First-principles data

formula  symmetry  theory  result
CsLu2CuTeSe3  Cmcm  r2SCAN+rVV10  unit cell volume 873.9 Å³; number of atoms in the cell 32
TiRuRhTl  F-43m  DFT-r2SCAN  unit cell volume (Z = 4) 254.1 Å³
Na3Hg2RhO6  C2/m  DFT-r2SCAN  unit cell volume 306.7 Å³; number of atoms in the cell 24; volume per atom 12.78 Å³
1T-HfSe2  P-3m1  optB86b-vdW  unit cell volume (Z = 1) 74.64 Å³; volume per atom 24.88 Å³
CaSnSe2  P4/mmm  DFT-HSE06  unit cell volume 107.2 Å³; number of formula units Z 1
La2ZrO5  Pnma  DFT-r2SCAN  unit cell volume 528.3 Å³; number of atoms in the cell 32
GeSi3O8  P2/m  PBE+D3  unit cell volume 100.6 Å³; number of atoms in the cell 12
Co3NiSi2  P-4m2  DFT-PBEsol  unit cell volume (Z = 1) 70.93 Å³
Mg2CdZnTe2Se2  Pmm2  DFT-PBEsol  unit cell volume 229.9 Å³; number of formula units Z 1; volume per atom 28.73 Å³
Ga2Al2BP5  R3m  r2SCAN+rVV10  unit cell volume (hexagonal axes) 557.6 Å³; number of atoms in the cell 30; volume per atom 18.59 Å³
Mg4HgS5  C2/m  r2SCAN+rVV10  unit cell volume 376.4 Å³; number of formula units Z 2; volume per atom 18.82 Å³
Hg2SnF6  P-1  DFT-PBEsol  unit cell volume 151.4 Å³; number of atoms in the cell 9
BaSrCu  Pm  r2SCAN+rVV10  unit cell volume 258.2 Å³; number of atoms in the cell 6
Si2C3  Imm2  rev-vdW-DF2  unit cell volume (Z = 4) 207.8 Å³
trigonal selenium  P3_221  DFT-PBEsol  unit cell volume 71.68 Å³; number of atoms in the cell 3; volume per atom 23.89 Å³
Ga3Al2As2Sb3  I-4m2  MACE-MPA-0 (machine-learned potential)  unit cell volume (20 atoms) 543.5 Å³
Pb3CdTe4  Imma  DFT-PBEsol  unit cell volume (Z = 4) 1021 Å³; volume per atom 31.91 Å³
zinc(II) selenide (ZnSe)  P6_422  Stillinger-Weber (force field)  unit cell volume (Z = 3) 129.7 Å³
TaW2HfS8  P-6m2  PBE+D3(BJ)  unit cell volume 223.9 Å³; number of atoms in the cell 12; volume per atom 18.66 Å³
Ba6Se4S  C2/m  vdW-DF3-opt1  unit cell volume 827.4 Å³; number of formula units Z 2
Mg3Zn2O5  R-3m  DFT (LDA)  unit cell volume (hexagonal axes) 276.5 Å³; number of formula units Z 3; volume per atom 9.218 Å³
Y2Rh3AuHg2  Pmmm  r2SCAN+rVV10  unit cell volume 144.7 Å³; number of atoms in the cell 8; volume per atom 18.09 Å³
TiIrGeSi  P4mm  PET-OMat-S (machine-learned potential)  unit cell volume 59.36 Å³; number of atoms in the cell 4
SnBr2I2  C2/c  DFT (LDA)  unit cell volume 738.1 Å³; number of atoms in the cell 20
Li2CuUSe4  P2/m  DFT-r2SCAN  unit cell volume 169.2 Å³; number of atoms in the cell 8
ThCr2Si2-type CeNi2As2  -  DFT-PBEsol  unit cell volume (Z = 2) 160.4 Å³; volume per atom 16.04 Å³
MgNiZn  Imma  DFT (LDA)  unit cell volume (12 atoms) 163.8 Å³; volume per atom 13.65 Å³
Li2In2GeS6  Cc  r2SCAN+rVV10  unit cell volume (Z = 4) 986.5 Å³
In2Al2SbAs3  C2  r2SCAN+rVV10  unit cell volume 427.4 Å³; number of formula units Z 2
PtCu  C2/m  MEAM (force field)  unit cell volume 163.2 Å³; number of formula units Z 6
HfTi3C2N2  R-3m  PET-OMat-S (machine-learned potential)  unit cell volume (hexagonal axes) 252.0 Å³; number of formula units Z 3; volume per atom 10.50 Å³
La5PSb4  I4/mmm  DFT-r2SCAN  unit cell volume 678.0 Å³; number of formula units Z 2